Simulation summary

Calculations on monoclinic C12H23NO4 (space group Cc) with r2SCAN+rVV10 yield a m* of holes at 10° from the normal to (001) of 16 m₀ and a hole eff. mass (b direction) of 33 m₀. Calculations on the cubic ZnSe(100)/tetragonal CdSnP2(100) heterojunction, lattice match 3 with r2SCAN+rVV10 with dielectric-dependent hybrid r2SCAN band edges (remark: not checked against measurements) yield a valence band offset of ZnSe with respect to CdSnP2 of -0.36 eV and a conduction band offset of ZnSe with respect to CdSnP2 of 1.10 eV. Calculations on hexagonal B10S2Sc7 (space group P-6m2) with r2SCAN meta-GGA yield a ρ(300 K) for 8 nm × 8 nm wire (r2SCAN, SOC-corrected where applicable) of 21.2 uOhm cm, a Drude relaxation time at 300 K (r2SCAN, with any spin-orbit correction) of 16.2 fs, a ρph(77 K) from Ziman's formula (r2SCAN, with any SOC correction) of 0.56 uOhm cm, an unscreened free-carrier plasma energy (r2SCAN meta-GGA, any SOC correction included) of 4.15 eV, a phonon-limited (1/ρ)(dρ/dT) at T = 300 K of 0.526 % per K and a r2SCAN electrical resistivity anisotropy ratio (max/min, including any SOC correction) of 4.83. With PET-MAD-S 1.6 (machine-learned potential), we obtain for tetragonal As2CuGa3Se2 (space group P-4m2) a formation energy from the elements of -0.5 eV/atom.